DFT results

[r²SCAN] TaZrC2 [Pmmn], on the lattice of TaNbC2: electronic density of states near the Fermi level (within about 0.2 eV) = 0.247 states/eV per atom
[PBEsol] LaAlO [P4/nmm, no. 129], +1% biaxial strain parallel to (001): electronic density of states near the Fermi level (within about 0.2 eV) = 0.547 states/eV per atom, strain energy per atom = 1.421 meV/atom, half-trace of the in-plane stress tensor (compression negative) = 1.096 GPa
[rev-vdW-DF2] CaCu2Al, (11-20) film, about 10 Å thick, with Sn for the outermost Al: electronic density of states near the Fermi level (within about 0.2 eV) = 0.463 states/eV per atom
[PBEsol] WMo2 [Cmmm]: electronic density of states near the Fermi level (within about 0.2 eV) = 0.549 states/eV per atom, polarization-averaged intraband plasma energy = 7.855 eV, direction-averaged ρλ = 6.784 10⁻¹⁶ Ω m²
[HSE06] YAl [Cmcm], (001) surface, 8.8 Å film: electronic density of states near the Fermi level (within about 0.2 eV) = 0.533 states/eV per atom
[HSE06] MnFeZn4 [Immm, no. 71], +3.38% [100]/[001] shear strain: electronic density of states near the Fermi level (within about 0.2 eV) = 0.225 states/eV per atom, spin polarization ratio near the Fermi energy = -28.75 %, highest spin moment of any atom = 4.017 μB
[PBEsol] ZrScInAl [I4/mmm, no. 139]: electronic density of states near the Fermi level (within about 0.2 eV) = 0.849 states/eV per atom
[PBEsol] Pd7Al [Fm-3m], on the lattice of Ag7Al: electronic density of states near the Fermi level (within about 0.2 eV) = 1.546 states/eV per atom
[LDA] Ag2Cu3Al5 [Cm, no. 8], -2.4% biaxial strain in (100), no Poisson relaxation: electronic density of states near the Fermi level (within about 0.2 eV) = 0.221 states/eV per atom
[r2SCAN+SOC] Sr4ZnIn [P4/mmm, no. 123], +2.4% [001] uniaxial strain, lateral dimensions fixed: electronic density of states near the Fermi level (within about 0.2 eV) = 0.797 states/eV per atom, strain energy per atom = 2.465 meV/atom, longitudinal stress in uniaxial tension (+) or compression (−) = 0.710 GPa
[rVV10] HfTiTe4 [P2/m, no. 10]: electronic density of states near the Fermi level (within about 0.2 eV) = 0.413 states/eV per atom, G_H = 19.45 GPa, Hill Young's modulus E_H = 48.46 GPa, Poisson's ratio (Hill) = 0.246
[LDA] V4CrMn [P4/mmm, no. 123]: electronic density of states near the Fermi level (within about 0.2 eV) = 0.799 states/eV per atom
[SCAN] VTa2B2 [P4/mbm, no. 127], using the VMo2B2 cell parameters: electronic density of states near the Fermi level (within about 0.2 eV) = 0.288 states/eV per atom
[r2SCAN+rVV10] GeTe (germanium(II) telluride) [I4/mmm, no. 139]: electronic density of states near the Fermi level (within about 0.2 eV) = 0.211 states/eV per atom, mean carrier speed at the Fermi energy = 8.149 10⁵ m/s
[LDA] Zn4Se3 [R-3m, no. 166]: electronic density of states near the Fermi level (within about 0.2 eV) = 0.379 states/eV per atom
[HSE06] Au3Cu3Ga2 [Pmmm, no. 47] (remark: doubtful: it relaxed to a cell whose proportions differ from the given one's by over 8%): electronic density of states near the Fermi level (within about 0.2 eV) = 0.221 states/eV per atom
[PBEsol] δ-NbNi3, +1.6% biaxial strain parallel to (010): electronic density of states near the Fermi level (within about 0.2 eV) = 0.654 states/eV per atom, strain energy per atom = 8.008 meV/atom, half-trace of the in-plane stress tensor (compression negative) = 6.631 GPa
[optB86b-vdW] NbAu5 [Cmmm, no. 65] (remark: doubtful: the average over energy may be far from the value at the Fermi level itself, and can even change the other way): electronic density of states near the Fermi level (within about 0.2 eV) = 0.879 states/eV per atom
[r2SCAN-L] Pt2Cu3Ga2 [R3m, no. 160], uniaxial [0001] strain of +3%: electronic density of states near the Fermi level (within about 0.2 eV) = 0.406 states/eV per atom
[LDA] HfTe [P-6m2], (11-20) surface, 11.1 Å film: electronic density of states near the Fermi level (within about 0.2 eV) = 0.467 states/eV per atom
[r2SCAN-L] RuN2 [Pnnm], +4.5% uniaxial strain along [001], other dimensions held (remark: doubtful: the average over energy may be far from the value at the Fermi level itself, and can even change the other way): electronic density of states near the Fermi level (within about 0.2 eV) = 0.475 states/eV per atom
[HSE12s] Nb2BiS6 [C2/m, no. 12], -0.5% biaxial strain parallel to (001): electronic density of states near the Fermi level (within about 0.2 eV) = 0.101 states/eV per atom
[r²SCAN] Ge2C [I-4m2, no. 119]: electronic density of states near the Fermi level (within about 0.2 eV) = 0.026 states/eV per atom
[r²SCAN] InAuAs2 [P2/m, no. 10]: electronic density of states near the Fermi level (within about 0.2 eV) = 0.378 states/eV per atom, polarization-averaged intraband plasma energy = 5.559 eV, direction-averaged ρλ = 14.92 10⁻¹⁶ Ω m²